Calculated properties

r²SCAN with HSE06 band edges gives CaGe on AlGaN2(000-1) (remark: this method failed its lab check) a Schottky barrier to the conduction band of 1.62 eV and a Schottky barrier to the valence band of 2.57 eV.
DFT-r2SCAN predicts that sodium tetrasulfide (001) (#122) (outermost layer Na, subsurface 2 S and 2 S, from the bulk band edges) has a conduction band minimum below the vacuum level of 2.29 eV.
Meep, on r²SCAN gives Al3 Te5 (#51) (gap: own, wavelength: 248, period: 100, width: 30, height: 150) a wire-grid polarizer extinction ratio at 248 nm of 39.7 dB and a 248 nm transmittance as a wire-grid polarizer of 42 %.
r²SCAN+U predicts that the (010) surface of LaMn4O(BO3)3 (Cm) (ending in O over B) has a γ_surf of 1.34 J/m2.
DFT-HSE06 gives cesium hexabromotantalate(V) (#216) a computed E_gap of 2.86 eV.
r²SCAN+rVV10 predicts that Rb2K3O3 (Cm) has a minimum K–O interatomic distance of 2.55 Å and a minimum Rb–O interatomic distance of 2.59 Å.
DFT-r2SCAN predicts that the 99Ru Mössbauer spectrum of Sc2NbRu5B2 (P4/mbm) has a site-averaged isomer shift δIS (rel. to Ru metal) of -0.13 mm/s.
HSEsol gives W2IrRu (P4/mmm) a B0 of 375 GPa.